DFT results

Formula; Symmetry; Method; Result
Bi₂FeAlO₆; R3; MACE-MPA-0+D3(BJ) (machine-learned potential); conventional cell volume (hexagonal axes, Z = 3) 359.5 Å³
TiCoSi; P6̄2m; r2SCAN+rVV10; "unit cell volume (9 atoms) 113.7 Å³; volume per atom 12.63 Å³"
Ba₃Hf₃As₅P; Cm; r2SCAN meta-GGA; volume of the conventional unit cell (24 atoms) 630.3 Å³
La₂YLuO₆; Pm; SevenNet-0 (machine-learned potential); unit cell volume (10 atoms) 153.5 Å³
In₃GaP₄; Cm; DFT (PBEsol); "unit cell volume (16 atoms) 384.0 Å³; volume per atom 24.00 Å³"
Pb₃O₂Se; I4/mmm; DFT (PBEsol); "unit-cell volume (Z = 2) 258.6 Å³; volume per atom 21.55 Å³"
TiRuF₆; R3̄; r2SCAN+rVV10; "conventional cell volume (hexagonal axes) 295.7 Å³; number of formula units Z 3"
Ir₂Au; I4/mmm; r2SCAN meta-GGA; "unit cell volume 92.20 Å³; number of formula units Z 2"